Computed values

According to r²SCAN+rVV10, Cs2PaO3 [Cmcm] has a magnetic moment of 0.00 μB/atom. At the HSE06 level, the (310) surface of GeVO4 [I41md] (ending in 2 O over 2 O, GeV and 2 O, from the bulk band edges) shows an E_vac − E_CBM of 5.37 eV.